DFT results

According to DFT-r2SCAN, Hf5GaSb3 (P63/mcm) has a phonon entropy at 50 K of 41.4 J/(mol K), a phonon entropy at 100 K of 129.6 J/(mol K), a phonon entropy at 200 K of 261.0 J/(mol K), a phonon entropy at 298 K of 345.6 J/(mol K), a phonon entropy at 600 K of 498.6 J/(mol K) and a phonon entropy at 1000 K of 612.9 J/(mol K).
According to r2SCAN+U, La2CoPtO6 (P21/c) has a phonon entropy at 50 K of 18 J/(mol K), a phonon entropy at 100 K of 62 J/(mol K), a phonon entropy at 200 K of 153 J/(mol K), a phonon entropy at 298 K of 227 J/(mol K), a phonon entropy at 600 K of 382 J/(mol K) and a phonon entropy at 1000 K of 505 J/(mol K).
According to r2SCAN+rVV10, tetragonal AgGaSnS4 (I-4, tetragonal) has a phonon entropy at 50 K of 37.1 J/(mol K), a phonon entropy at 100 K of 88.2 J/(mol K), a phonon entropy at 200 K of 172.2 J/(mol K), a phonon entropy at 298 K of 232.4 J/(mol K), a phonon entropy at 600 K of 347.9 J/(mol K) and a phonon entropy at 1000 K of 435.4 J/(mol K).
At the DFT-r2SCAN level, LiBa4Sb3O12 (Im-3m) shows a phonon entropy at 50 K of 38 J/(mol K), a phonon entropy at 100 K of 136 J/(mol K), a phonon entropy at 200 K of 328 J/(mol K), a phonon entropy at 298 K of 478 J/(mol K), a phonon entropy at 600 K of 788 J/(mol K) and a phonon entropy at 1000 K of 1034 J/(mol K).
According to r2SCAN+rVV10, BaYCuSe3 (Cmcm) has a phonon entropy at 50 K of 33.0 J/(mol K), a phonon entropy at 100 K of 93.6 J/(mol K), a phonon entropy at 200 K of 182.4 J/(mol K), a phonon entropy at 298 K of 238.8 J/(mol K), a phonon entropy at 600 K of 341.4 J/(mol K) and a phonon entropy at 1000 K of 417.6 J/(mol K).
At the r2SCAN+rVV10 level, RbLuSe2 (R-3m) shows a phonon entropy at 50 K of 25.6 J/(mol K), a phonon entropy at 100 K of 69.6 J/(mol K), a phonon entropy at 200 K of 130.4 J/(mol K), a phonon entropy at 298 K of 168.4 J/(mol K), a phonon entropy at 600 K of 237.2 J/(mol K) and a phonon entropy at 1000 K of 287.6 J/(mol K).
According to r2SCAN+rVV10, 4H-tin disulfide (SnS2) (P63mc, hexagonal) has a phonon entropy at 50 K of 9.0 J/(mol K), a phonon entropy at 100 K of 26.7 J/(mol K), a phonon entropy at 200 K of 61.2 J/(mol K), a phonon entropy at 298 K of 87.0 J/(mol K), a phonon entropy at 600 K of 136.5 J/(mol K) and a phonon entropy at 1000 K of 174.3 J/(mol K). When SnS2 (hexagonal, P-3m1) is measured, the standard entropy is 87.4 J/(mol K) (298.15 K).
At the DFT-r2SCAN level, hexagonal LaZnSn (P63/mmc, hexagonal) shows a phonon entropy at 50 K of 17.4 J/(mol K), a phonon entropy at 100 K of 50.4 J/(mol K), a phonon entropy at 200 K of 95.7 J/(mol K), a phonon entropy at 298 K of 124.5 J/(mol K), a phonon entropy at 600 K of 175.8 J/(mol K) and a phonon entropy at 1000 K of 213.9 J/(mol K).